Calculated properties

With HISS, we obtain for monoclinic Mg2La2Ag2Si3Ge (space group C2, #5) a unit-cell volume of 411.8 Å³ and a number of formula units Z of 2.
With PET-OMat-S (machine-learned potential), we obtain for WMoC (space group P3m1) a cell volume V (Z = 1) of 37.90 Å³.
With PBEsol, we obtain for orthorhombic SrCrO4 (space group Imma, #74) a unit-cell volume of 357.9 Å³ and a number of atoms in the cell of 24.
Calculations on cementite-type Cr3C with r²SCAN+rVV10 yield a cell volume of 151.9 Å³ and a number of formula units Z of 4.
With rVV10, we obtain for triclinic NiTeSe4 (space group P-1, #2) a cell volume (Z = 1) of 142.7 Å³ and a volume per atom of 23.79 Å³.
With rigid-ion Morse (force field), we obtain for monoclinic MgZnO2 (space group C2, #5) a unit cell volume of 285.2 Å³ and a number of atoms in the cell of 24.
Calculations on Ca2La4Sn2ON (space group I4/mmm) with HSE06 yield a unit cell volume of 503.9 Å³ and a number of formula units Z of 2.
With LDA, we obtain for In4Sb3Bi (space group Amm2) a unit cell volume of 552.0 Å³ and a number of formula units Z of 2.
Calculations on fergusonite LaNbO4 (space group C2/c) with r²SCAN0 yield a unit cell volume (24 atoms) of 330.2 Å³.
With BEEF-vdW, we obtain for triclinic Zn2GeSiSb3As (space group P1, #1) a volume of the unit cell of 223.2 Å³ and a number of formula units Z of 1.
With PBE, we obtain for HfZrN2 (space group Amm2) a unit-cell volume of 96.09 Å³, a number of atoms in the cell of 8 and a volume per atom of 12.01 Å³.
With r²SCAN+rVV10, we obtain for triclinic Ag(SeO3)Cl (space group P-1, #2) a unit cell volume (24 atoms) of 407.5 Å³.
With r²SCAN, we obtain for β-Ca(BH4)2 (space group P42/m, #84) a volume of the unit cell (22 atoms) of 195.6 Å³.
With r²SCAN, we obtain for L21 Ru2TiSi a volume of the unit cell of 211.7 Å³, a number of formula units Z of 4 and a volume per atom of 13.23 Å³.
With PBEsol, we obtain for CaZrN2 (space group R-3m) a unit-cell volume (hexagonal axes, 12 atoms) of 156.3 Å³.
Calculations on tetragonal YGaN2 (space group P-4m2, #115) with PBEsol yield a volume of the unit cell (Z = 1) of 57.79 Å³.